Within DFT-r2SCAN, Y$_3$Mg$_7$Ir$_4$ in C2/m is found to have a unit cell volume (28 atoms) of 567.6 Å³. Pd$_4$Te in P$\bar{4}$2$_1$c was studied in DFT-r2SCAN, where its unit cell volume (Z = 2) equals 171.7 Å³ and its volume per atom equals 17.17 Å³. Within DFT-HSE06, Cu2InBTe4 in I-4 is found to have a unit cell volume (Z = 2) of 416.6 Å³ and a volume per atom of 26.04 Å³. CdHg$_3$MgTe$_5$ in R3m was studied in MACE-MPA-0+D3(BJ) (machine-learned potential), where its unit-cell volume (hexagonal axes) equals 1047 Å³, its number of formula units Z equals 3 and its volume per atom equals 34.88 Å³. Cu2ScIn5P4S4 in I-42m was studied in DFT-PBEsol, where its unit cell volume (32 atoms) equals 737.9 Å³. WNbCr2N4 in P3m1, #156 was studied in DFT-r2SCAN, where its unit-cell volume equals 89.84 Å³ and its number of atoms in the cell equals 8. Na$_2$TiWO$_6$ in P$\bar{1}$ was studied in DFT-HSE06, where its cell volume V equals 245.8 Å³ and its number of formula units Z equals 2. Ti$_2$Ru$_7$ in Fmmm was studied in CHGNet 0.3.0 (machine-learned potential), where its unit cell volume equals 534.9 Å³, its number of formula units Z equals 4 and its volume per atom equals 14.86 Å³. RbTlS in P3m1 was studied in MACE-MPA-0+D3(BJ) (machine-learned potential), where its unit cell volume equals 100.4 Å³, its number of formula units Z equals 1 and its volume per atom equals 33.47 Å³. Within PET-OMAD-S (machine-learned potential), LaIn$_3$Cu$_4$O$_8$ in R$\bar{3}$m is found to have a unit cell volume (hexagonal axes) of 702.5 Å³ and a number of formula units Z of 3. Within r²SCAN+U, manganese dioxide in Pa$\bar{3}$ is found to have a unit-cell volume (Z = 4) of 103.0 Å³. PtCu$_6$ in R$\bar{3}$ was studied in MEAM (force field), where its volume of the unit cell (hexagonal axes) equals 258.6 Å³ and its number of formula units Z equals 3. Ba2CdWO6 in R-3 was studied in DFT-HSE06, where its unit-cell volume (hexagonal axes) equals 436.8 Å³, its number of formula units Z equals 3 and its volume per atom equals 14.56 Å³. Within DFT-r2SCAN, YBi2O4Br in P4/mmm is found to have a unit cell volume of 139.5 Å³ and a number of atoms in the cell of 8. Within GFN1-xTB (tight binding), Pb$_3$CdTe$_4$ in Imma is found to have a unit-cell volume of 956.5 Å³, a number of atoms in the cell of 32 and a volume per atom of 29.89 Å³. Within r²SCAN+D3, Mg(ClO$_4$)$_2$·6H$_2$O in Pmn2$_1$ is found to have a unit cell volume of 534.2 Å³, a number of formula units Z of 2 and a volume per atom of 9.210 Å³.